Simulation summary

| compound | symmetry | method | result |
|---|---|---|---|
| AgGa3As2Te2 | P-4m2 | r2SCAN+rVV10 | volume of the unit cell 209.1 Å³; number of formula units Z 1; volume per atom 26.14 Å³ |
| Li2PdF6 | P-31m | r2SCAN+rVV10 | volume of the conventional unit cell (9 atoms) 90.00 Å³; volume per atom 10.00 Å³ |
| Pd2Si3 | P63/mmc | PET-OMat-S (machine-learned potential) | volume of the unit cell 161.2 Å³; number of atoms in the cell 10; volume per atom 16.12 Å³ |
| TaNbCo6 | P-6m2 | SCAN | volume of the conventional unit cell 92.21 Å³; number of formula units Z 1; volume per atom 11.53 Å³ |
| Ti3Cu3Sb4 | P63/mmc | r2SCAN+rVV10 | cell volume (20 atoms) 384.6 Å³ |
| Nb5IrPt4 | P4/mmm | r²SCAN | unit cell volume (Z = 1) 161.0 Å³ |
| KTh2Sb3 | P-3m1 | r2SCAN+rVV10 | unit cell volume (Z = 1) 215.8 Å³; volume per atom 35.97 Å³ |
| SrAl4S7 | C2/c | HSE | unit cell volume 1173 Å³; number of formula units Z 4 |
| YScSb | P4/nmm | r2SCAN+rVV10 | unit-cell volume 152.6 Å³; number of atoms in the cell 6 |
| antifluorite Mg2C | - | revM06 | cell volume (12 atoms) 155.6 Å³; volume per atom 12.96 Å³ |
| TiWAl2 | P3m1 | GGA-PBE | volume of the conventional unit cell 195.0 Å³; number of formula units Z 3 |
| Li2HgZn2SnS6 | P-4 | r²SCAN | volume of the conventional unit cell 522.0 Å³; number of atoms in the cell 24 |
| TaAuZn2 | Fm-3m | rSCAN | volume of the unit cell (Z = 4) 249.1 Å³ |
| Na2LiSb | F-43m | HSE | unit cell volume 367.2 Å³; number of atoms in the cell 16 |
| Sc2TiAl | Fm-3m | DFT-LDA | conventional cell volume (Z = 4) 302.1 Å³ |
| C12H8Br2AuN4 | P-1 | GGA-PBEsol | cell volume V (27 atoms) 366.7 Å³ |